Calculated properties

Pb2MgSnSe2S2 [Pm] by PET-MAD-S 1.6 (machine-learned potential) -> unit cell volume (Z = 3) 611.1 Å³
Sc6Ga3Al [P21/m] by r²SCAN -> unit cell volume 398.8 Å³, number of atoms in the cell 20, volume per atom 19.94 Å³
CaMgV2P4 [P4/mmm] by MACE-MPA-0 (machine-learned potential) -> volume of the conventional unit cell (8 atoms) 139.7 Å³
MoWGe4 [Cmmm] by HSE06 -> volume of the conventional unit cell 178.7 Å³, number of formula units Z 2
MnFe2Pt2Pd5 [P4/mmm] by MACE-MPA-0 (machine-learned potential) -> cell volume 148.1 Å³, number of formula units Z 1
NbPt2Cu [Pmmm] by HISS+SOC -> volume of the unit cell 58.70 Å³, number of atoms in the cell 4
pseudobrookite MgTi2O5 by MACE-MPA-0 (machine-learned potential) -> conventional cell volume (Z = 4) 374.9 Å³
VWZr2C4 [R-3m] by N12 -> unit cell volume (hexagonal axes) 258.2 Å³, number of atoms in the cell 24
Sr2Ag2NiO2Se2 [I4/mmm] by r²SCAN -> unit cell volume (Z = 2) 325.6 Å³, volume per atom 18.09 Å³
LaSbO4 [C2/c] by SevenNet-0 (machine-learned potential) -> conventional cell volume 343.9 Å³, number of atoms in the cell 24
Cu5NiO8 [R-3m] by SevenNet-0 (machine-learned potential) -> unit cell volume (hexagonal axes, 42 atoms) 431.0 Å³
Ta2Al [Fmmm] by N12 -> volume of the conventional unit cell (12 atoms) 201.7 Å³
NbTi5C6 [P-3m1] by PET-MAD-S 1.6 (machine-learned potential) -> conventional cell volume (Z = 1) 125.0 Å³, volume per atom 10.42 Å³
HfAuCuIn [F-43m] by PET-OMat-S (machine-learned potential) -> conventional cell volume 289.2 Å³, number of atoms in the cell 16
Ge3Mo2O12 [P2/m] by r2SCAN+rVV10 -> volume of the unit cell (Z = 1) 180.4 Å³
NiWO4 [P2/c] by r²SCAN -> unit cell volume 127.8 Å³, number of formula units Z 2